Computed values

cubic Sr6In2ON (No. 225)
functional: r²SCAN+rVV10
net moment: 0.00 μB per atom

orthorhombic intermetallic TiCo6Al6 (No. 71)
functional: DFT-PBEsol
net moment: 0.21 μB per atom

orthorhombic barium beryllium oxide BaBeO2 (No. 63)
functional: DFT (r2SCAN)
net moment: 0.00 μB per atom

Ba2Sr3GaAl5 (P-6m2)
functional: DFT (r2SCAN)
net moment: 0.02 μB per atom